DFT results

According to MACE-MPA-0 (machine-learned potential), Al<sub>2</sub>GeSiO<sub>7</sub> (Cm, monoclinic) has a volume of the conventional unit cell of 237.1 Å³ and a number of formula units Z of 2.
At the rigid-ion Morse (force field) level, SnSi<sub>3</sub>O<sub>8</sub> (P2/m, monoclinic) shows a conventional cell volume (12 atoms) of 110.2 Å³.
According to PBEsol, WAu<sub>2</sub>Ag (P4/mmm, tetragonal) has a cell volume (Z = 1) of 65.49 Å³.
According to PBEsol, TaRh<sub>4</sub>Al<sub>5</sub> (P4/mmm, tetragonal) has a unit cell volume of 137.8 Å³, a number of formula units Z of 1 and a volume per atom of 13.78 Å³.
According to WC, TiW (Pm-3m, cubic) has a cell volume V (Z = 1) of 31.38 Å³ and a volume per atom of 15.69 Å³.
According to r²SCAN, Ac2Ta2O7Cl2 (C2/m) has a unit cell volume (Z = 2) of 412.9 Å³.
At the r²SCAN level, Nb2NiP (P21/m) shows a volume of the unit cell of 115.6 Å³ and a number of formula units Z of 2.
According to PBEsol, EuNi<sub>2</sub>In<sub>2</sub> (C2/m, monoclinic) has a unit cell volume (Z = 2) of 197.2 Å³.
At the r²SCAN level, SrHg<sub>2</sub>InBi (C2/m, monoclinic) shows a volume of the unit cell (20 atoms) of 589.7 Å³.
According to LDA, WIr (I4<sub>1</sub>/amd, tetragonal) has a unit-cell volume (Z = 4) of 115.9 Å³.
According to HISS, LiLaAu<sub>2</sub>Zn<sub>2</sub> (C2/m, monoclinic) has a unit cell volume of 241.6 Å³ and a number of formula units Z of 2.
According to PET-OMAD-S (machine-learned potential), LaSb<sub>2</sub>B<sub>2</sub>N (I4/mmm, tetragonal) has a unit cell volume (12 atoms) of 220.0 Å³.
At the r²SCAN level, KNb<sub>6</sub>S<sub>8</sub> (P-3, trigonal) shows a unit cell volume (Z = 1) of 276.8 Å³.
According to PET-OMat-S+D3(BJ) (machine-learned potential), Sb<sub>2</sub>SSe<sub>2</sub> (R3m, rhombohedral) has a unit cell volume (hexagonal axes) of 384.9 Å³ and a number of atoms in the cell of 15.
At the PBEsol level, CdZn<sub>3</sub>SeTe<sub>3</sub> (P3m1, trigonal) shows a unit cell volume of 223.8 Å³ and a number of formula units Z of 1.
According to r2SCAN+rVV10, Na<sub>2</sub>PtTe<sub>2</sub> (Immm, orthorhombic) has a unit cell volume of 273.3 Å³ and a number of atoms in the cell of 10.